Calculated properties

| Compound | Space group | Functional | Result |
|---|---|---|---|
| BaSrPtO3 | C2/m | r2SCAN meta-GGA | electron–LO-phonon coupling constant α_e 2.26; electron polaron binding energy E_p 95 meV; hole polaron coupling constant (Froehlich alpha) 3.51; hole-polaron binding energy E_b 155 meV; effective LO phonon energy ħω_LO 41 meV |
| NaCl-type SrO | - | r2SCAN meta-GGA | electron–LO-phonon coupling constant α_e 2.56; electron polaron binding energy E_p 154 meV; effective mass of the electron polaron 0.91 m_e; hole polaron coupling constant (Froehlich alpha) 4.31; hole-polaron binding energy E_b 268 meV; hole effective mass including the polaron correction 4.9 m_e |
| BaSnSeS | P6_3mc | r2SCAN+rVV10 and r2SCAN | electron–LO-phonon coupling constant α_e 2.28; electron polaron binding energy E_p 45 meV; effective mass of the electron polaron 1.9 m_e; hole polaron coupling constant (Froehlich alpha) 0.881; hole-polaron binding energy E_b 17 meV; hole effective mass including the polaron correction 0.23 m_e |
| ordered K1.5Na0.5SO4 | P-3m1 | r2SCAN meta-GGA | electron–LO-phonon coupling constant α_e 4.79; electron polaron binding energy E_p 173 meV; effective mass of the electron polaron 1.8 m_e; effective LO phonon energy ħω_LO 34 meV |
| Ag2BO2F | Cmcm | r2SCAN meta-GGA | electron–LO-phonon coupling constant α_e 3.51; electron polaron binding energy E_p 97 meV; effective mass of the electron polaron 1.6 m_e; hole polaron coupling constant (Froehlich alpha) 10.4; effective LO phonon energy ħω_LO 27 meV |
| LaSF | P63/mmc | r2SCAN meta-GGA | electron–LO-phonon coupling constant α_e 1.87; electron polaron binding energy E_p 76 meV; effective mass of the electron polaron 0.72 m_e; hole polaron coupling constant (Froehlich alpha) 2.09; hole-polaron binding energy E_b 86 meV; hole effective mass including the polaron correction 0.93 m_e |
| CdAsP | I2_12_12_1 | r2SCAN meta-GGA | electron–LO-phonon coupling constant α_e 0.462; electron polaron binding energy E_p 7.7 meV; effective mass of the electron polaron 0.29 m_e; effective LO phonon energy ħω_LO 17 meV |
| TaSbO5 | C2/c | r2SCAN meta-GGA | electron–LO-phonon coupling constant α_e 2.07; electron polaron binding energy E_p 152 meV; effective mass of the electron polaron 1.0 m_e; hole polaron coupling constant (Froehlich alpha) 3.55; hole-polaron binding energy E_b 264 meV; hole effective mass including the polaron correction 4.2 m_e |
| ordered Ge0.125Si0.875 | P-43m | r2SCAN meta-GGA | electron–LO-phonon coupling constant α_e 0.000; electron polaron binding energy E_p 0.005 meV; effective mass of the electron polaron 0.31 m_e; hole polaron coupling constant (Froehlich alpha) 0.000; hole-polaron binding energy E_b 0.005 meV; hole effective mass including the polaron correction 0.32 m_e |